When Li6Ba6In6NHOF36 (space group P1) is calculated with r²SCAN, the volume of the unit cell is 824.2 Å³ and the number of atoms in the cell is 57.
We ran GGA-PBE on Cr3Al4C6 (space group R-3m) and found that its volume of the unit cell (hexagonal axes) is 398.8 Å³ and its number of formula units Z is 3.
When CrMoN2 (space group P-3m1) is calculated with MACE-MPA-0 (machine-learned potential), the volume of the unit cell (4 atoms) is 37.04 Å³ and the volume per atom is 9.260 Å³.
We ran LDA on cesium sodium yttrium fluoride (Cs2NaYF6) (space group Fm-3m) and found that its volume of the unit cell is 677.6 Å³ and its number of atoms in the cell is 40.
We ran SevenNet-l3i5 (machine-learned potential) on Zn2Ru3Si (space group Cmmm) and found that its volume of the unit cell (Z = 2) is 164.1 Å³.
When germanium monoxide (GeO) (space group P2_13) is calculated with PET-MAD-S 1.6 (machine-learned potential), the volume of the unit cell (Z = 4) is 114.7 Å³ and the volume per atom is 14.34 Å³.
When Ga2CdHf (space group C2/m) is calculated with MACE-MPA-0 (machine-learned potential), the volume of the unit cell is 146.3 Å³, the number of formula units Z is 2 and the volume per atom is 18.29 Å³.
We ran r²SCAN on RuSc2Mg (space group P4/mmm) and found that its volume of the unit cell is 80.87 Å³, its number of atoms in the cell is 4 and its volume per atom is 20.22 Å³.
When SnAg2SrO4 (space group P-1) is calculated with r²SCAN, the volume of the unit cell (80 atoms) is 1155 Å³.
When Pd2CoSi6 (space group Immm) is calculated with GGA-PBE, the volume of the unit cell (18 atoms) is 271.2 Å³.
When ScAlN2 (space group R-3m) is calculated with GGA-PBE, the volume of the unit cell (hexagonal axes) is 120.0 Å³ and the number of atoms in the cell is 12.
When Fe(NH3)2C2O4 (space group C2/c) is calculated with r2SCAN+U+rVV10, the volume of the unit cell is 613.2 Å³ and the number of atoms in the cell is 60.
When BiPTe2I2 (space group Pm) is calculated with LDA, the volume of the unit cell (Z = 1) is 197.9 Å³.
When CuCsC2 (space group P4_2/mmc) is calculated with SevenNet-l3i5+D3(BJ) (machine-learned potential), the volume of the unit cell is 222.7 Å³ and the number of atoms in the cell is 8.
We ran r2SCAN+rVV10 on CrSbS4 (space group C2/m) and found that its volume of the unit cell is 252.2 Å³ and its number of formula units Z is 2.
We ran r2SCAN+rVV10 on Al3PSe2S (space group Cm) and found that its volume of the unit cell (14 atoms) is 263.1 Å³.
We ran r2SCAN+rVV10 on β-CsBiS2 (space group P21/c) and found that its volume of the unit cell is 532.0 Å³ and its number of formula units Z is 4.
When Mo4STe7 (space group P3m1) is calculated with rVV10, the volume of the unit cell is 305.3 Å³ and the number of atoms in the cell is 12.
We ran PET-OMat-S (machine-learned potential) on PdCrAs (space group P-62m) and found that its volume of the unit cell (9 atoms) is 139.1 Å³ and its volume per atom is 15.46 Å³.
We ran GGA-PBEsol on CuNbO3 (space group R-3c) and found that its volume of the unit cell (hexagonal axes) is 327.3 Å³ and its number of atoms in the cell is 30.
When Na6PBi (space group R-3m) is calculated with PBE+D3(BJ), the volume of the unit cell (hexagonal axes, Z = 3) is 558.5 Å³.
When orthorhombic dinickel silicide is calculated with r²SCAN, the volume of the unit cell is 127.8 Å³, the number of atoms in the cell is 12 and the volume per atom is 10.65 Å³.
We ran PET-MAD-S 1.6+D3(BJ) (machine-learned potential) on hafnium tetrachloride (HfCl4) (space group P2/c) and found that its volume of the unit cell (Z = 2) is 272.0 Å³.
When Sn8TlAlZn6Ba4 (space group I-42m) is calculated with r²SCAN, the volume of the unit cell is 1065 Å³ and the number of formula units Z is 2.
When Zn2Cd2CaSe5 (space group R3m) is calculated with GGA-PBEsol, the volume of the unit cell (hexagonal axes) is 803.6 Å³ and the number of formula units Z is 3.
We ran GGA-PBEsol on Ti2AuCu (space group P4mm) and found that its volume of the unit cell (4 atoms) is 60.28 Å³ and its volume per atom is 15.07 Å³.
When Al3VO6 (space group R3) is calculated with r2SCAN+U, the volume of the unit cell (hexagonal axes) is 267.9 Å³, the number of atoms in the cell is 30 and the volume per atom is 8.930 Å³.
We ran PET-MAD-S 1.6 (machine-learned potential) on NbRu3O8 (space group C2/m) and found that its volume of the unit cell is 260.2 Å³ and its number of atoms in the cell is 24.
We ran r2SCAN+rVV10 on ScAsS (space group P4/nmm) and found that its volume of the unit cell is 108.1 Å³, its number of formula units Z is 2 and its volume per atom is 18.01 Å³.
We ran r2SCAN+rVV10 on LaAl3Br12 (space group P3121) and found that its volume of the unit cell is 1701 Å³ and its number of formula units Z is 3.
We ran r²SCAN on Hf2CSi (space group P6_3/mmc) and found that its volume of the unit cell is 123.6 Å³, its number of formula units Z is 2 and its volume per atom is 15.45 Å³.
When Cd3BeSe2Te2 (space group C2) is calculated with GGA-PBEsol, the volume of the unit cell (Z = 2) is 440.5 Å³.